With r²SCAN+U, we obtain for NaBaUCl6 (P-31c) a volume of the unit cell of 589.3 Å³, a number of formula units Z of 2 and a volume per atom of 32.74 Å³.